First-principles data

compound  space group  case  method  remark  result
Sn2SeS3  Cm  -  r2SCAN meta-GGA  -  Kurtz–Perry effective second-harmonic generation coefficient dKP 5.36 pm/V; max. d_SHG (all polarizations parallel) 7.86 pm/V; Miller's rule coefficient Δ 0.022 pm/V
RbKCrS3  C2/c  -  r²SCAN+rVV10  -  me* along c 0.70 m_e; electron effective mass along the b axis 11 m_e; effective mass of electrons normal to the (100) plane 34 m_e
wurtzite AlN  P63mc  Sc on Al's site next to Ti on Al's site  r2SCAN meta-GGA  -  pair binding energy ((Sc_Al–Ti_Al)^{+} formed from Sc_Al^{0} + Ti_Al^{+}, isolated defects minus complex) 0.07 eV; pair binding energy ((Sc_Al–Ti_Al)^{0} formed from Sc_Al^{0} + Ti_Al^{0}, isolated defects minus complex) 0.14 eV; pair binding energy ((Sc_Al–Ti_Al)^{-} formed from Sc_Al^{0} + Ti_Al^{-}, isolated defects minus complex) 0.37 eV
AuSi29N40  P1  -  r2SCAN meta-GGA  the magnetic order is undecided  total magnetic moment per atom 0.01 μB/atom
LiCdInO3  P21/m  -  r²SCAN shifted to the HSE06 gap  -  n at 589 nm along the indicatrix axis 22° from the crystallographic c axis 2.07; n (E ∥ b, λ = 589 nm) 2.08; n(589 nm) at 26° from the a axis 2.10
PdGeF6  P-31c  -  r2SCAN meta-GGA  -  total magnetic moment per atom 0.00 μB/atom
ordered RbI0.2Cl0.8  C2/m  -  r²SCAN+rVV10  -  average Bader volume of Rb 29.3 Å3; average Bader volume of I 59.0 Å3; average Bader volume of Cl 40.8 Å3
Zn0.3125Cd0.6875S0.625Te0.375/GaSb interface grown on GaSb(110)  -  -  HSE06 + SOC  -  computed energy gap of GaSb 0.593 eV